{"compound": "orthorhombic Rb3ScAs2", "space_group": "#72", "method": "r²SCAN+rVV10", "nearest-neighbour bond length d(Sc–As) [Å]": 2.68, "nearest-neighbour bond length d(Rb–As) [Å]": 3.44}
{"compound": "monoclinic Rb3DyTm2O6", "space_group": "#12", "method": "r2SCAN", "remark": "4f levels left out", "hull distance [meV per atom]": 1, "ρ [g/cm³]": 7.12}
{"compound": "orthorhombic BaP10", "space_group": "#36", "system": "conduction electrons", "method": "HSE06 + spin-orbit coupling", "peak thermoelectric power factor per relaxation time at room temperature [×10¹⁰ W/(m K² s)]": 16, "peak thermoelectric power factor per relaxation time at 600 K [×10¹⁰ W/(m K² s)]": 28, "peak thermoelectric power factor per relaxation time at 900 K [×10¹⁰ W/(m K² s)]": 34}
{"compound": "triclinic SbS8Cl3", "space_group": "#2", "method": "r²SCAN+rVV10", "hull distance [meV per atom]": 0.0, "crystal binding energy relative to isolated atoms [eV/atom]": 2.98, "ρ [g/cm³]": 2.56, "formation energy with SOC [eV/atom]": -0.364}
{"compound": "tetragonal AgAuIn2Te4", "space_group": "#111", "method": "r2SCAN", "heat of formation [eV/atom]": -0.34}
{"compound": "3C-SiC", "system": "Si-site Ga (Ga_Si), in the growth that favours it most", "method": "r²SCAN with HSE06 band edges", "remark": "further charges may be stable", "defect formation energy with EF halfway between the VBM and CBM [eV]": 1.76}
{"compound": "tetragonal ordered Cs0.5Na0.5I", "space_group": "#129", "method": "PBEsol", "lowest zone-center optical phonon frequency (negative if imaginary) [cm⁻¹]": 14.78, "mean clamped-ion dielectric constant": 3.006, "long-wavelength refractive index n∞ averaged over polarisation directions": 1.734, "ne − no": -0.010}
{"compound": "Nb2SeS", "space_group": "Fmm2", "method": "SevenNet-l3i5 (machine-learned potential)", "polycrystalline transverse sound velocity [km/s]": 2.543, "Debye characteristic temperature from elastic data [K]": 329.4}
{"compound": "orthorhombic ScCrC2", "space_group": "#59", "method": "r2SCAN", "remark": "the magnetic order is undecided", "site magnetic moment (max.) [μ_B]": 1.21, "net magnetization [T]": 0.31, "absolute DOS spin polarization at EF [%]": 2, "energy by which FM order is favored over the best competing order [meV per magnetic atom]": 5}
{"compound": "orthorhombic Pd2Si", "space_group": "#62", "method": "r2SCAN", "G-modulus [GPa]": 45.9, "modulus of elasticity [GPa]": 127, "ν": 0.39, "ρ [g/cm³]": 9.39, "bulk modulus B [GPa]": 184, "universal elastic anisotropy index": 2.2, "observed": "Pd2Si (P-62m): density 9.59 g/cm³"}
{"compound": "Au5AgGa", "space_group": "P4/mmm", "system": "neutral Au vacancy (12-fold site), 28-atom cell", "method": "HSE06", "mean density of states in a window of roughly ±0.4 eV centred on EF [states/eV per atom]": 0.266}
{"compound": "monoclinic Ni5PdSe12", "space_group": "#12", "method": "HSE06", "calculated band gap Eg [eV]": 0.00}
{"compound": "delafossite CuAlO2", "space_group": "#166", "system": "antisite Cu on the Al sublattice (Cu_Al)", "method": "DD-RSH-CAM", "remark": "further charges may be stable", "acceptor level (1-/0) above Ev [eV]": 0.53, "acceptor level (1-/0) below Ec [eV]": 3.80}
{"compound": "orthorhombic CaCd2", "space_group": "#74", "method": "r2SCAN", "plasma energy ħω_p [eV]": 4.73, "root mean square (RMS) electron velocity on the Fermi surface [×10⁵ m/s]": 6.25, "interconnect figure of merit ρλ [×10⁻¹⁶ Ω m²]": 15.3, "minimum plasma frequency [eV]": 4.71, "largest principal plasma frequency [eV]": 4.75, "product of resistivity and electron mean free path along the most favourable axis [×10⁻¹⁶ Ω m²]": 14.7}
{"compound": "orthorhombic La3Ni2O7", "space_group": "#63", "method": "r²SCAN+U", "nearest-neighbour bond length d(Ni–O) [Å]": 1.94, "nearest-neighbour bond length d(La–O) [Å]": 2.38}
{"compound": "monoclinic Ca2AsPO7", "space_group": "#8", "system": "hole transport", "method": "r²SCAN + spin-orbit coupling", "Seebeck coefficient α for a doping density of 1e+18/cm³ at 900 K [uV/K]": 806, "Seebeck coefficient α for a doping density of 1e+19/cm³ at 900 K [uV/K]": 608, "Seebeck coefficient α for a doping density of 1e+20/cm³ at 900 K [uV/K]": 410, "Seebeck coefficient α for a doping density of 1e+21/cm³ at 900 K [uV/K]": 214}